GaAl2N3 [Cc]; r²SCAN; position of the strongest Raman peak 664 cm⁻¹; area % of the strongest Raman peak 17; scattering efficiency of the strongest Raman-active phonon 19 ×10⁻⁹ per cm per sr; spectrally integrated Raman efficiency (all bands) 110 ×10⁻⁹ per cm per sr; orientationally averaged clamped-ion permittivity 4.61
stillwellite-type PrGeBO5 [P31]; r²SCAN; position of the strongest Raman peak 401 cm⁻¹; orientationally averaged clamped-ion permittivity 3.43
MgHfIrAl [F-43m]; r²SCAN; position of the strongest Raman peak 232 cm⁻¹; area % of the strongest Raman peak 48; scattering efficiency of the strongest Raman-active phonon 3300 ×10⁻⁹ per cm per sr; spectrally integrated Raman efficiency (all bands) 6900 ×10⁻⁹ per cm per sr; orientationally averaged clamped-ion permittivity 16.41